Q: What does GAM give for hexagonal LaIrAu (space group #187) (remark: doubtful: it relaxed to a cell whose proportions differ from the given one's by over 8%)?
A: The c-axis resistivity scaling figure of merit (ρ0λ) is 45.27 10⁻¹⁶ Ω m².

Task: estimate the GGA-PBEsol result for tetragonal NbTiZnIn (space group #99) (same cell size and shape as HfTiZnIn).
Answer: c-axis resistivity scaling figure of merit (ρ0λ) 49.82 10⁻¹⁶ Ω m²